We ran r2SCAN+rVV10 on Ba2LaAl2As4 (C2/m) and found that its shortest Al–As distance is 2.44 Å, its shortest La–As distance is 3.04 Å and its shortest Ba–As distance is 3.34 Å.

When the In3MgSr (101) surface (#119) (a half layer of Sr termination above Mg) is calculated with r²SCAN, the electron work function is 3.08 eV.

When Nb2BaO6 (#12) is calculated with r²SCAN, the static εr is 16.3. In experiments on Nb2BaO6 (orthorhombic), the static permittivity is 30 (ceramic, microwave frequency).

We ran r²SCAN on MnPdCu6 (P-6m2) and found that its principal EFG component Vzz at the Mn site is -0.23 ×10²¹ V/m², its EFG asymmetry (Mn) is 0.00, its absolute value of eQV_zz/h at the manganese nucleus is 1.83 MHz, its highest NQR transition frequency for Mn is 0.549 MHz, its principal EFG component Vzz at the Pd site is 1.81 ×10²¹ V/m² and its EFG asymmetry (Pd) is 0.00.

We ran r2SCAN+rVV10 on Na18Ca2Mg20RhBi19 (P4) and found that its computed bandgap energy is 0.00 eV.

We ran r²SCAN on Hf3NiAl2N (Fd-3m) and found that its free-carrier plasma energy without interband screening is 1.61 eV, its energy of the lowest plasmon mode is 17.35 eV, its solar absorptance at zero transmittance is 46 %, its T_vis of a 10 nm film is 28 % and its average interband ε₂ between 800 and 2500 nm is 40.

We ran r²SCAN on the orthorhombic Np (010) surface (Np termination above Np) and found that its azimuthally averaged tensile surface stress is 1.9 N/m.

We ran r2SCAN+rVV10 on PtNiTe3 (#166) and found that its interband part of Im ε(ω) at a photon energy of 0.5 eV is 53, its interband part of Im ε(ω) at a photon energy of 0.75 eV is 57, its interband part of Im ε(ω) at a photon energy of 1 eV is 43, its interband part of Im ε(ω) at a photon energy of 1.25 eV is 31, its interband part of Im ε(ω) at a photon energy of 1.5 eV is 26 and its interband part of Im ε(ω) at a photon energy of 2 eV is 21.

When IrCr2V8 (#12) is calculated with r²SCAN, the 450 nm reflectance is 56 %, the 550 nm reflectance is 59 %, the 633 nm reflectance is 60 % and the 650 nm reflectance is 60 %.

When Tl2SrSnO6 (R3) is calculated with r²SCAN, the principal EFG component Vzz at the Sr site is 4.95 ×10²¹ V/m², the EFG asymmetry (Sr) is 0.00, the absolute value of eQV_zz/h at the strontium nucleus is 36.5 MHz, the highest NQR transition frequency for Sr is 6.08 MHz, the principal EFG component Vzz at the Sn site is 1.01 ×10²¹ V/m² and the EFG asymmetry (Sn) is 0.00.

When amorphous Se0.5Te0.34Ge0.16 is calculated with r²SCAN (remark: a learned potential made the glass), the static k value is 14.9.

When BiLi4Cs2Sb (#25) is calculated with r²SCAN, the lowest Γ-point phonon frequency excluding acoustic modes (imaginary reported as negative) is 31.63 cm⁻¹.

We ran r²SCAN on alpha-alane (AlH3) and found that its enthalpy of formation is -0.07 eV per atom. When it is measured, the formation enthalpy is -12 kJ/mol (298 K, calorimetry).

When the Cu_Ga-In_Ga associate in zinc blende GaAs (#216) is calculated with r²SCAN, the ε(0/1-) − Ev is 0.15 eV and the ε(1-/2-) − Ev is 0.46 eV.

We ran r2SCAN+U on PuCa2TlBr8 (#10) and found that its principal EFG component Vzz at the Tl site is 4.76 ×10²¹ V/m², its EFG asymmetry (Tl) is 0.79, its principal EFG component Vzz at the Ca site is -0.92 ×10²¹ V/m², its EFG asymmetry (Ca) is 0.75, its absolute value of eQV_zz/h at the calcium nucleus is 0.909 MHz and its highest NQR transition frequency for Ca is 0.183 MHz.

When Ba5SrTe6 (C2/m) (at 300 K) is calculated with r2SCAN+rVV10, the heat-carrier mean free path (median) is 33 nm, the median group speed of heat-conducting phonon modes is 1.6 km/s and the median phonon lifetime (heat-carrying modes) is 17 ps.

When Ga3ZnCd2As3S3 (#25) is calculated with r²SCAN, the enthalpy of formation is -0.63 eV per atom.

We ran MS2 on CsOH (#36) and found that its cell length a is 4.345 Å, its b-axis length is 11.441 Å and its lattice parameter c is 4.495 Å.

We ran HSE06 with spin–orbit coupling on the AlGaSb (Al content 31.25%)/AlGaSb (Al content 43.75%) interface on GaSb(001) and found that its conduction-band offset (Al0.4375Ga0.5625Sb minus Al0.3125Ga0.6875Sb) is 0.083 eV, its valence-band offset (Al0.3125Ga0.6875Sb minus Al0.4375Ga0.5625Sb) is 0.053 eV, its computed band gap Eg of Al0.3125Ga0.6875Sb is 0.984 eV and its computed band gap Eg of Al0.4375Ga0.5625Sb is 1.120 eV.

When Ba6P2NF3 (#12) is calculated with r2SCAN+rVV10, the shortest Ba–F distance is 2.71 Å, the shortest Ba–N distance is 2.78 Å and the shortest Ba–P distance is 3.13 Å.

When Al3InP2As2 (#160) is calculated with AM05, the average volume per atom is 22.9 Å3/atom.

We ran r2SCAN+rVV10 shifted to the HSE06 gap on SrCa5Se6 (C2/m) and found that its static index of refraction (electronic only) is 2.23, its ε∞ is 4.98, its refractive index at 589 nm is 2.34, its long-wavelength refractive-index anisotropy is 0.000, its birefringence at 589 nm is 0.000 and its V-number is 16.

When Ga4Pt3MgSr2 (#115) is calculated with r²SCAN, the small-sphere absorption in water over the 400–700 nm range is 28 μm²/μm³ and the small-sphere absorption in water over the 700–1350 nm range is 5.4 μm²/μm³.

When AlCu (#8) is calculated with r²SCAN, the L* (CIELAB colour) is 87, the colour parameter a* is -1, the CIE b* is -1 and the CIELAB chroma C* is 1.